Simulation summary

| Formula | Symmetry | System | Theory | Result |
|---|---|---|---|---|
| Mg2Zn2SSe3 | P3m1 | (0001) biaxial strain, ε = -0.5% | PET-MAD-S 1.6 (machine-learned potential) | strain energy 0.397 meV per atom; average of the two in-plane principal stresses (tension taken as positive) -0.543 GPa |
| ZnO (zinc oxide) | F-43m | +4.5% (111) biaxial strain, out-of-plane dimension fixed | RPBE | strain energy 39.94 meV per atom; average of the two in-plane principal stresses (tension taken as positive) 10.28 GPa |
| antifluorite sodium selenide | - | uniaxially strained by -3% along [001] | GGA-PBEsol | strain energy 2.998 meV per atom; σ_uniaxial (tensile > 0) -1.167 GPa |
| CoNiTi2O6 (cobalt nickel titanium oxide) | R3 | applied [1-100]–[11-20] shear of +4.5% | MACE-MPA-0 (machine-learned potential) | strain energy 5.149 meV per atom; shear stress component 3.505 GPa |